First-principles data

## orthorhombic Mg2CdZnTe4 [Pmm2, orthorhombic]
DFT-r2SCAN results
conventional cell volume (8 atoms): 262.2 Å³
volume per atom: 32.77 Å³

## tetragonal CaPb2Zr3O9 [P4mm, tetragonal]
DFT-PBEsol results
conventional cell volume (Z = 1): 214.4 Å³

## triclinic Cs7SiAs7S15 [P1, triclinic]
r2SCAN+rVV10 results
conventional cell volume (30 atoms): 945.6 Å³
volume per atom: 31.52 Å³

## hexagonal Re2S3Se [P-6m2, hexagonal]
PBE+D3(BJ) results
conventional cell volume: 208.3 Å³
number of atoms in the cell: 12

## monoclinic Hf2Sn2Se3S5 [Cm, monoclinic]
PBE+D3(BJ) results
conventional cell volume (24 atoms): 562.3 Å³
volume per atom: 23.43 Å³

## trigonal BaB2S2O10 [P3221, trigonal]
DFT-r2SCAN results
conventional cell volume: 600.8 Å³
number of atoms in the cell: 45

## TlCrHfSe4 [P2/m]
r2SCAN+rVV10 results
conventional cell volume: 189.7 Å³
number of formula units Z: 1
volume per atom: 27.10 Å³

## monoclinic RbNaCdO2 [C2/m, monoclinic]
DFT-r2SCAN results
conventional cell volume: 355.5 Å³
number of atoms in the cell: 20
volume per atom: 17.77 Å³